Simulation summary

Task: estimate the r²SCAN+rVV10 result for Cs2NdPrS4 (space group P2/m, #10).
Answer: electron effective mass mn* (density of states) 1.2 mₑ, effective conduction band density of states (300 K) 3.3e+19 cm⁻³, splitting between the lowest and second-lowest conduction bands 0.00 eV, hole effective mass 1.1 mₑ, hole density-of-states effective mass 2.0 mₑ and VB effective density of states at room temperature 7.1e+19 cm⁻³

Q: What does r²SCAN+rVV10 give for Br8Mg3Sn (space group R-3m, #166)?
A: The electron effective mass mn* (density of states) is 1.5 mₑ, the effective conduction band density of states (300 K) is 4.6e+19 cm⁻³, the splitting between the lowest and second-lowest conduction bands is 0.29 eV, the hole effective mass is 1.3 mₑ, the hole density-of-states effective mass is 5.9 mₑ and the VB effective density of states at room temperature is 3.6e+20 cm⁻³.

Task: estimate the r²SCAN+rVV10 result for BaHgS4Sn (space group Ama2, #40).
Answer: electron effective mass mn* (density of states) 0.36 mₑ, effective conduction band density of states (300 K) 5.4e+18 cm⁻³, splitting between the lowest and second-lowest conduction bands 0.48 eV, hole effective mass 1.1 mₑ, hole density-of-states effective mass 1.9 mₑ and VB effective density of states at room temperature 6.6e+19 cm⁻³

Q: What does r²SCAN+rVV10 give for Ca4Cl8Hg (space group C2/m, #12)?
A: The electron effective mass mn* (density of states) is 1.8 mₑ, the effective conduction band density of states (300 K) is 6.3e+19 cm⁻³, the splitting between the lowest and second-lowest conduction bands is 0.06 eV, the hole effective mass is 2.1 mₑ, the hole density-of-states effective mass is 6.2 mₑ and the VB effective density of states at room temperature is 3.9e+20 cm⁻³.

Task: estimate the r²SCAN+U result for F6InV (space group R-3, #148).
Answer: electron effective mass mn* (density of states) 28 mₑ, effective conduction band density of states (300 K) 3.8e+21 cm⁻³, ΔE to next CB (same spin) 1.25 eV, spin splitting between the conduction band edges 1.23 eV, hole effective mass 20 mₑ and hole density-of-states effective mass 19 mₑ

Q: What does r²SCAN give for Ca4P6N12S (space group I-43m)?
A: The electron effective mass mn* (density of states) is 0.54 mₑ, the effective conduction band density of states (300 K) is 9.9e+18 cm⁻³, the splitting between the lowest and second-lowest conduction bands is 0.24 eV, the hole effective mass is 3.0 mₑ, the hole density-of-states effective mass is 5.5 mₑ and the VB effective density of states at room temperature is 3.2e+20 cm⁻³.

Q: What does r²SCAN give for As4Na8Ti (space group Fd-3m, #227)?
A: The electron effective mass mn* (density of states) is 13 mₑ, the effective conduction band density of states (300 K) is 1.2e+21 cm⁻³, the splitting between the lowest and second-lowest conduction bands is 0.00 eV, the hole effective mass is 1.4 mₑ, the hole density-of-states effective mass is 2.7 mₑ and the VB effective density of states at room temperature is 1.1e+20 cm⁻³.

Q: What does r²SCAN+rVV10 give for Rb3NaMg2Br8 (space group P-3m1)?
A: The electron effective mass mn* (density of states) is 0.36 mₑ, the effective conduction band density of states (300 K) is 5.5e+18 cm⁻³, the splitting between the lowest and second-lowest conduction bands is 1.65 eV, the hole effective mass is 4.1 mₑ, the hole density-of-states effective mass is 5.7 mₑ and the VB effective density of states at room temperature is 3.4e+20 cm⁻³.

Task: estimate the r²SCAN result for CoLaS3 (space group Pnma, #62).
Answer: electron effective mass mn* (density of states) 3.5 mₑ, effective conduction band density of states (300 K) 1.7e+20 cm⁻³, splitting between the lowest and second-lowest conduction bands 0.00 eV, hole effective mass 0.58 mₑ, hole density-of-states effective mass 0.66 mₑ and VB effective density of states at room temperature 1.3e+19 cm⁻³

Task: estimate the r²SCAN+U result for FeNpO5Sr (space group C2/c, #15).
Answer: electron effective mass mn* (density of states) 2.0 mₑ, effective conduction band density of states (300 K) 7.1e+19 cm⁻³, ΔE to next CB (same spin) 0.08 eV, spin splitting between the conduction band edges 0.28 eV, hole effective mass 9.9 mₑ and hole density-of-states effective mass 8.6 mₑ

Q: What does r²SCAN+rVV10 give for As2Ba4BrI (space group P2/m, #10)?
A: The electron effective mass mn* (density of states) is 0.89 mₑ, the effective conduction band density of states (300 K) is 2.1e+19 cm⁻³, the splitting between the lowest and second-lowest conduction bands is 0.01 eV, the hole effective mass is 3.5 mₑ, the hole density-of-states effective mass is 5.8 mₑ and the VB effective density of states at room temperature is 3.5e+20 cm⁻³.

Q: What does r²SCAN+rVV10 give for Cl6Fr2RbY (space group Fm-3m, #225)?
A: The electron effective mass mn* (density of states) is 0.40 mₑ, the effective conduction band density of states (300 K) is 6.3e+18 cm⁻³, the splitting between the lowest and second-lowest conduction bands is 0.22 eV, the hole effective mass is 3.8 mₑ, the hole density-of-states effective mass is 12 mₑ and the VB effective density of states at room temperature is 1.1e+21 cm⁻³.